rhombohedral LaAgTi<sub>2</sub>O<sub>6</sub> [R32]; Meep, on r2SCAN with the gap of HSE06; wire-grid extinction ratio at 248 nm 24.0 dB; wire-grid transmittance at 248 nm 49 %
tetragonal Li<sub>8</sub>Mg<sub>3</sub>CdSi<sub>4</sub>Te<sub>16</sub> [P-4]; Meep, on r2SCAN with the gap of HSE06; wire-grid extinction ratio at 248 nm 56.9 dB; wire-grid transmittance at 248 nm 41 %